First-principles data

With PBE+D3(BJ), we obtain for 2H-SnS2 a volume of the conventional unit cell of 67.51 Å³ and a number of formula units Z of 1. With revTPSS, we obtain for the Sc-Pt-Au compound Sc4PtAu3 [Im-3m] a unit cell volume (Z = 2) of 297.9 Å³. With SOGGA11, we obtain for Hg3CdS4 (mercury cadmium sulfide) [Amm2] a volume of the unit cell (16 atoms) of 456.7 Å³ and a volume per atom of 28.55 Å³. With MACE-MPA-0+D3(BJ) (machine-learned potential), we obtain for KLaSn2O6 [Fm-3m] a unit cell volume (40 atoms) of 537.8 Å³. With PBEsol, we obtain for ScInOSe2 [P4/nmm] a unit cell volume of 200.1 Å³, a number of formula units Z of 2 and a volume per atom of 20.01 Å³. Calculations on A15 Nb3Ga [Pm-3n] with PBEsol yield a conventional cell volume (Z = 2) of 134.3 Å³. Calculations on perovskite TlMnF3 with r2SCAN yield a volume of the conventional unit cell (Z = 1) of 75.65 Å³. Calculations on MnNi7 [P4/mmm] with PBEsol yield a cell volume of 84.69 Å³ and a number of atoms in the cell of 8. With PET-MAD-S 1.6 (machine-learned potential), we obtain for YSc2N3 (yttrium scandium nitride) [P4/mmm] a volume of the conventional unit cell (Z = 2) of 150.4 Å³. Calculations on the Mg-In compound MgIn4 [C2] with r2SCAN yield a unit cell volume of 518.6 Å³ and a number of atoms in the cell of 20. With AM05, we obtain for In2SiO [R-3m] a cell volume V (hexagonal axes, Z = 6) of 451.0 Å³ and a volume per atom of 18.79 Å³. Calculations on KCo2Se2 (potassium cobalt selenide) [I4/mmm] with r2SCAN yield a conventional cell volume of 208.9 Å³, a number of atoms in the cell of 10 and a volume per atom of 20.89 Å³. Calculations on K5LiSb2 [R-3m] with SevenNet-0 (machine-learned potential) yield a cell volume (hexagonal axes) of 949.8 Å³, a number of formula units Z of 3 and a volume per atom of 39.58 Å³. Calculations on Mg2ZnO3 [Immm] with HSE06 yield a unit-cell volume (12 atoms) of 126.7 Å³. Calculations on PNS2Cl6 [Immm] with rev-vdW-DF2 yield a unit cell volume of 460.1 Å³, a number of formula units Z of 2 and a volume per atom of 23.01 Å³. Calculations on Cd4MgS5 (cadmium magnesium sulfide) [I-4m2] with r2SCAN yield a volume of the unit cell of 496.3 Å³, a number of formula units Z of 2 and a volume per atom of 24.82 Å³. With r2SCAN, we obtain for SnSi5 (tin silicide) [P21/m] a cell volume V of 1585 Å³ and a number of formula units Z of 12. Calculations on 8H-SiC [P63mc] with PET-MAD-S 1.6 (machine-learned potential) yield a cell volume V (16 atoms) of 165.6 Å³ and a volume per atom of 10.35 Å³. With PBEsol, we obtain for Cs2AgSbBr6 [I4/mmm] a cell volume (20 atoms) of 680.0 Å³. Calculations on the Zr-Rh-Pd-Al compound ZrRhPdAl [I-4m2] with PBEsol yield a volume of the unit cell (Z = 2) of 125.5 Å³ and a volume per atom of 15.69 Å³. Calculations on the Hf-Zr-In compound Hf3ZrIn2 [P-3m1] with HSE06 yield a unit-cell volume (6 atoms) of 131.4 Å³ and a volume per atom of 21.90 Å³. Calculations on KCl (potassium chloride) [Cmcm] with PBEsol yield a unit cell volume of 301.0 Å³ and a number of formula units Z of 4. Calculations on La2PbI2 (lanthanum lead iodide) [P-3m1] with optB86b-vdW yield a cell volume (5 atoms) of 200.8 Å³. Calculations on Nb2Rh2InSb (niobium rhodium indium antimonide) [I-42d] with PET-OMAD-S (machine-learned potential) yield a unit cell volume (24 atoms) of 459.2 Å³.